Calculated properties

| Compound | Space group | Method | Result | measured |
|---|---|---|---|---|
| Sr3YCoO6 | R-3c, No. 167 | r2SCAN+U | formation energy relative to the convex hull 0.0 meV/atom; theoretical density 5.58 g/cm^3 | - |
| NaBa2Cu3O6 | Fmmm | r²SCAN | formation energy relative to the convex hull 0.0 meV/atom; cohesive energy per atom 4.49 eV atom⁻¹; theoretical density 5.63 g/cm^3 | - |
| NaEuHgSb | F-43m | r2SCAN+rVV10 | formation energy relative to the convex hull 0.0 meV/atom; cohesive energy per atom 2.55 eV atom⁻¹; theoretical density 7.50 g/cm^3; ΔEf with SOC -0.786 eV atom⁻¹ | - |
| C2H2Cl4 | P2_12_12_1, No. 19 | r2SCAN+rVV10 | formation energy relative to the convex hull 85 meV/atom; cohesive energy per atom 3.50 eV atom⁻¹; theoretical density 2.00 g/cm^3 | - |
| CsRbAu2ZrTe4 | P2, No. 3 | r2SCAN+rVV10 | formation energy relative to the convex hull 4 meV/atom; cohesive energy per atom 3.68 eV atom⁻¹; theoretical density 6.57 g/cm^3; ΔEf with SOC -0.871 eV atom⁻¹ | - |
| Na3Gd2(BO3)3 | Amm2, No. 38 | r²SCAN | formation energy relative to the convex hull 3 meV/atom; cohesive energy per atom 6.11 eV atom⁻¹; theoretical density 4.81 g/cm^3 | - |
| C4H9ClO2S | P21/c | r2SCAN+rVV10 | formation energy relative to the convex hull 104 meV/atom; cohesive energy per atom 4.09 eV atom⁻¹; theoretical density 1.54 g/cm^3 | - |
| KAuUTe3 | Cmcm, No. 63 | r2SCAN+rVV10 | formation energy relative to the convex hull 0.0 meV/atom; cohesive energy per atom 3.97 eV atom⁻¹; theoretical density 7.41 g/cm^3; ΔEf with SOC -0.920 eV atom⁻¹ | - |
| yttrium fluoride | P6_3cm, No. 185 | r²SCAN | formation energy relative to the convex hull 29 meV/atom; cohesive energy per atom 6.15 eV atom⁻¹; theoretical density 5.28 g/cm^3 | YF3 (Pnma): cohesive energy 6.14 eV per atom (heats of formation); YF3 (orthorhombic YF3 type, Pnma): density 5.069 g/cm³ (X-ray density, X-ray diffraction) |
| Tl3HBr4 | Pmn2_1, No. 31 | r2SCAN+rVV10 | formation energy relative to the convex hull 50 meV/atom; cohesive energy per atom 2.65 eV atom⁻¹; theoretical density 6.36 g/cm^3; ΔEf with SOC -0.675 eV atom⁻¹ | - |
| KCuGaF6 | P21/c | r²SCAN | formation energy relative to the convex hull 0.0 meV/atom; cohesive energy per atom 4.06 eV atom⁻¹; theoretical density 3.95 g/cm^3 | - |
| C16H12N2S4 | P-1, No. 2 | r2SCAN+rVV10 | formation energy relative to the convex hull 192 meV/atom; cohesive energy per atom 5.07 eV atom⁻¹; theoretical density 1.57 g/cm^3 | - |